First-principles data

| formula | space group | theory | result |
|---|---|---|---|
| Mg6PtAg2 | P-3m1 | DFT-r2SCAN | energy above hull (E_hull) 77 meV atom⁻¹; E_coh per atom 2.71 eV per atom; D(E_F) 0.30 per eV per atom; Sommerfeld parameter γ from the bare DOS at E_F 6.39 mJ/(mol K²); ρ 5.52 g/cm^3; spin-orbit-corrected formation energy per atom -0.289 eV per atom |
| In6TeO12 | R-3 | r2SCAN, harmonic, at constant volume | harmonic heat capacity C_V at 298 K (r2SCAN) 367 J/(mol K) |
| orthorhombic Au2BaSiSe4 | #23 | r2SCAN+rVV10, harmonic, at constant volume | harmonic heat capacity C_V at 298 K (r2SCAN) 188.0 J/(mol K) |
| TiSnSe | P4/nmm | DFT-r2SCAN | energy above hull (E_hull) 287 meV atom⁻¹; E_coh per atom 4.06 eV per atom; D(E_F) 0.37 per eV per atom; Sommerfeld parameter γ from the bare DOS at E_F 2.61 mJ/(mol K²); ρ 6.68 g/cm^3; spin-orbit-corrected formation energy per atom -0.573 eV per atom |